{"compound": "Hf2Si2PI", "space_group": "P4mm", "method": "GGA-PBEsol", "conventional cell volume [Å³]": 112.2, "number of formula units Z": 1}
{"compound": "GaAlP2", "space_group": "P-4m2", "method": "DFT-LDA", "unit cell volume [Å³]": 79.46, "number of formula units Z": 1}
{"compound": "Al₂B₃P₄N", "space_group": "#160", "method": "HSE06 hybrid DFT", "cell volume (hexagonal axes) [Å³]": 411.0, "number of formula units Z": 3, "volume per atom [Å³]": 13.70}
{"compound": "MgCuCd₂Se₄", "space_group": "#121", "method": "GGA-PBEsol", "unit cell volume (Z = 2) [Å³]": 406.0}
{"compound": "MnPbTeO₆", "space_group": "#149", "method": "r2SCAN meta-GGA", "remark": "not the ground state", "conventional cell volume [Å³]": 122.4, "number of formula units Z": 1}
{"compound": "In₂S₃", "space_group": "#12", "method": "r2SCAN meta-GGA", "unit cell volume [Å³]": 464.2, "number of formula units Z": 4}
{"compound": "Ag₄Ge₂S₂Te₃Se", "space_group": "#1", "method": "HISS", "conventional cell volume [Å³]": 324.3, "number of formula units Z": 1, "volume per atom [Å³]": 27.03}
{"compound": "SmAlO₃", "space_group": "#62", "method": "HSE06 hybrid DFT", "unit cell volume [Å³]": 208.4, "number of formula units Z": 4, "volume per atom [Å³]": 10.42}
{"compound": "V3Fe3BeB2", "space_group": "P-62m", "method": "GGA-PBE", "conventional cell volume (Z = 1) [Å³]": 87.66}
{"compound": "Cu3Au-type NbIr₃", "method": "DFT-LDA", "unit-cell volume [Å³]": 57.59, "number of atoms in the cell": 4, "volume per atom [Å³]": 14.40}
{"compound": "GeSi4C", "space_group": "Imm2", "method": "PET-MAD-S 1.6 (machine-learned potential)", "unit cell volume (12 atoms) [Å³]": 200.2, "volume per atom [Å³]": 16.68}
{"compound": "K₂Hg₂MnS₄", "space_group": "#15", "method": "r2SCAN meta-GGA", "unit cell volume [Å³]": 925.6, "number of atoms in the cell": 36}
{"compound": "Cd5Se4S", "space_group": "R3m", "method": "r2SCAN+rVV10", "unit-cell volume (hexagonal axes, 30 atoms) [Å³]": 830.7}
{"compound": "AlB2-type VB₂", "method": "GGA-PBEsol", "cell volume (Z = 1) [Å³]": 23.03, "volume per atom [Å³]": 7.676}
{"compound": "SrLu₂O₄", "space_group": "#227", "method": "HSE06 hybrid DFT", "unit cell volume (56 atoms) [Å³]": 892.1}
{"compound": "ordered InAs₀.₇₅P₀.₂₅", "space_group": "#121", "method": "r2SCAN+rVV10", "cell volume (16 atoms) [Å³]": 438.7}